Simulation summary

Compound & Space group & Functional & Result \\
\hline
Cr2S2BrCl & Pmm2 & r²SCAN+rVV10 & Curie temperature 180 K; T_MFA 323 K; Curie–Weiss temperature 323 K; bandwidth of the spin-wave dispersion 80 meV \\
TiLiSi2O6 clinopyroxene & C2/c & r²SCAN+U & Curie temperature 2.4 K; T_MFA 4.4 K; Curie–Weiss temperature 4.4 K; bandwidth of the spin-wave dispersion 4.5 meV; spin wave stiffness parameter D_sw 5.4 meV Å²; exchange stiffness constant A_ex 0.02 pJ/m \\